* ordered AlAs0.5Sb0.5 (Ima2, no. 46): PBEsol unit-cell volume 832.8 Å³, number of atoms in the cell 32
* Ac2NHTe (I-4m2, no. 119): r2SCAN unit-cell volume (10 atoms) 244.9 Å³
* CaSnSe2 (P4/mmm, no. 123): PBEsol cell volume (Z = 1) 103.6 Å³
* CaBiAlO4 (C2/m, no. 12): MACE-MPA-0+D3(BJ) (machine-learned potential) conventional cell volume 433.6 Å³, number of formula units Z 4
* SnZr3CGe3 (P3m1): HISS+SOC unit cell volume 165.1 Å³, number of formula units Z 1
* GeSi3O8 (Immm): RPBE+D3 unit-cell volume 202.7 Å³, number of formula units Z 2
* AgCdAlTe3 (Cm): r²SCAN+rVV10 unit cell volume 380.5 Å³, number of atoms in the cell 12, volume per atom 31.71 Å³
* SrPd3Au2 (P6/mmm, no. 191): r2SCAN volume of the conventional unit cell (Z = 1) 118.3 Å³
* MoSi2C3 (P63mc, no. 186): optB88-vdW volume of the unit cell 135.7 Å³, number of formula units Z 2, volume per atom 11.31 Å³
* Au3Mg (I4/mmm): r2SCAN conventional cell volume (8 atoms) 138.4 Å³
* Ti5Fe4Sb4 (R3m, no. 160): r2SCAN unit cell volume (hexagonal axes) 659.1 Å³, number of formula units Z 3
* Cd3SnSe4 (I-42m, no. 121): PBEsol unit-cell volume 484.0 Å³, number of atoms in the cell 16
* Fe2Zn2Ge (P-3m1): PBEsol unit cell volume 69.87 Å³, number of formula units Z 1
* ordered Ge1.5Si1.5N4 (R-3m, no. 166): PBE cell volume V (hexagonal axes) 391.7 Å³, number of atoms in the cell 42
* SnSiGe2O8 (P-1, no. 2): LDA cell volume V (12 atoms) 111.8 Å³, volume per atom 9.318 Å³
* ordered Zr0.5Ti0.5O2 (Pc, no. 7): PET-MAD-S 1.6+D3(BJ) (machine-learned potential) volume of the unit cell 130.5 Å³, number of atoms in the cell 12
* CdGaPS (R3m, no. 160): r²SCAN+rVV10 cell volume V (hexagonal axes, 12 atoms) 267.0 Å³
* Cu2GeS3 (Imm2, no. 44): CHGNet 0.3.0 (machine-learned potential) conventional cell volume 225.2 Å³, number of atoms in the cell 12, volume per atom 18.77 Å³
* 2H-WSe2: GFN1-xTB (tight binding) cell volume (6 atoms) 113.1 Å³
* CaTc2P2 (I4/mmm, no. 139): r2SCAN unit cell volume 165.5 Å³, number of atoms in the cell 10
* Ti2PTe2 (R-3m, no. 166): optB86b-vdW cell volume V (hexagonal axes, Z = 3) 325.5 Å³
* MgSc3O (Cmmm, no. 65): PBEsol volume of the conventional unit cell 355.5 Å³, number of formula units Z 4
* GaAl3P2Sb2 (Amm2): PET-OMAD-S (machine-learned potential) conventional cell volume 389.3 Å³, number of formula units Z 2
* Heusler ScCu2Ga (Fm-3m): r2SCAN unit cell volume 231.0 Å³, number of formula units Z 4
* CuMg3O4 (Pm-3m, no. 221): r2SCAN unit cell volume 74.08 Å³, number of atoms in the cell 8
* HgSe (P42/mnm, no. 136): Stillinger-Weber (force field) cell volume (Z = 4) 242.4 Å³, volume per atom 30.29 Å³
* ordered AlP0.8As0.2 (Cm, no. 8): PBEsol volume of the conventional unit cell 418.6 Å³, number of atoms in the cell 20, volume per atom 20.93 Å³
* SnBr2 (C2/m, no. 12): rVV10 volume of the unit cell 577.1 Å³, number of atoms in the cell 18
* ZrCoGe (Pnma): HSE06 volume of the unit cell (Z = 4) 182.5 Å³, volume per atom 15.21 Å³
* Ba4Cl3FAt4 (I-42m, no. 121): r²SCAN+D3(BJ) conventional cell volume 848.2 Å³, number of formula units Z 2, volume per atom 35.34 Å³
* CuHf (Pm-3m, no. 221): LDA cell volume (2 atoms) 31.53 Å³
* PbGe5Si2 (Pmm2, no. 25): PET-OMat-S (machine-learned potential) conventional cell volume (Z = 1) 199.6 Å³